Calculated properties

When monoclinic Al<sub>2</sub>SiTe<sub>6</sub> [C2/c, #15] is calculated with r2SCAN+rVV10, the calculated least direct gap is 1.53 eV and the calculated band gap with spin-orbit coupling is 1.40 eV.

We ran DFT-r2SCAN on cubic Nb<sub>3</sub>Ni<sub>2</sub>Si [Fd-3m, #227] and found that its electron phonon coupling lambda is 0.68, its three lowest branches share of lambda is 19 %, its superconducting temperature is 3.7 K, its superconducting temperature anisotropic is 4.0 K, its superconducting temperature by McMillan's formula is 4.1 K and its superconducting temperature by Allen and Dynes formula is 4.2 K.

When cubic SrRhAs [P2<sub>1</sub>3, #198] is calculated with DFT-r2SCAN, the energy of the cheapest swap of two unlike atoms is 2.74 eV.

When n-type carriers in chalcopyrite LiGaTe<sub>2</sub> [I-42d, #122] is calculated with HSE06+SOC, the Seebeck coefficient at 300 K (doping 1e+18 per cm³) is -562 μV/K, the Seebeck coefficient at 300 K (doping 1e+19 per cm³) is -366 μV/K, the Seebeck coefficient at 300 K (doping 1e+20 per cm³) is -188 μV/K and the Seebeck coefficient at 300 K (doping 1e+21 per cm³) is -72 μV/K.